Computed values

Ba2PdSe (space group R-3m); r2SCAN meta-GGA; volume of the conventional unit cell (hexagonal axes, 12 atoms): 428.0 Å³; volume per atom: 35.67 Å³
YNi4PSe4 (space group R-3m); r2SCAN+rVV10; unit cell volume (hexagonal axes, Z = 3): 557.7 Å³
LiMnFeO3 (space group Cc); r2SCAN+U; unit cell volume (Z = 4): 282.2 Å³; volume per atom: 11.76 Å³
Tl3NbS2Se2 (space group Fmm2); PET-MAD-S 1.6 (machine-learned potential); volume of the unit cell (Z = 4): 969.8 Å³
BaNd2NiO5 (space group Immm); r2SCAN+U; cell volume V (Z = 2): 267.7 Å³
Cr2SnTe5 (space group R-3m); r2SCAN+rVV10; volume of the unit cell (hexagonal axes, Z = 6): 1329 Å³
Co7PtPd6 (space group P4/mmm); EAM (force field); volume of the unit cell: 183.7 Å³; number of atoms in the cell: 14
SrCo2P2 (space group P3_221); HSE06 hybrid DFT; unit cell volume: 237.6 Å³; number of formula units Z: 3